DFT results

Formula & Symmetry & Method & Result \\
\hline
Hg$_{5}$MgSe$_{4}$Te$_{2}$ & No. 157 & DFT (r2SCAN) & unit cell volume 371.2 Å³; number of atoms in the cell 12; volume per atom 30.94 Å³ \\
ZrRuCoAl & Imm2 & vdW-DF3-opt1 & unit cell volume (Z = 2) 114.9 Å³ \\